Crystal; Symmetry; Method; Lightness in the CIE L*a*b* color space; CIELAB red-green coordinate a*; b*; C* (CIELAB color)
Y₄GaSe₂S; P2/m; r2SCAN; 65; 4; 5; 7
lanthanum nickel copper boride (La₂Ni₄CuB₄); C2/m; r2SCAN; 75; 2; 2; 3
Ta4Au2CN; P-3m1; r2SCAN; 78; 2; 4; 4
intermetallic La₂Pd₃Zn₄Al; P4̄m2; r2SCAN; 81; 1; 6; 6
intermetallic Sc₂MgAu; P4/mmm; r2SCAN; 77; -2; 8; 9
intermetallic CaAuIn₄; Cmcm; r2SCAN; 87; 2; 0.00; 2
intermetallic La₃Pt₂AuIn₃; P6̄2m; r2SCAN; 78; 0.00; 4; 4
intermetallic YbCuBi; P6₃/mmc; r2SCAN; 80; -2; 1; 2
rhombohedral Pr₂Fe₁₇; -; r2SCAN; 78; -1; 2; 2
titanium tantalum carbide (TiTa₂C₃); Immm; r2SCAN; 65; 8; 4; 9
intermetallic Zr₂ZnGa₃; Fmmm; r2SCAN; 75; 0.00; 2; 2
intermetallic CuZn₂Ga; Pmmn; r2SCAN; 89; 1; -4; 4
intermetallic SrPt₂Ga₂; P4/nmm; r2SCAN; 83; -1; 6; 6
nickel titanium sulfide (NiTi₂S₄); Cm; r2SCAN; 69; 4; -3; 5
intermetallic Hf₂Be₁₇; R3̄m; r2SCAN; 77; 0.00; 3; 3
intermetallic ZrZn₂₂; Fd3̄m; r2SCAN; 88; 0.00; -1; 1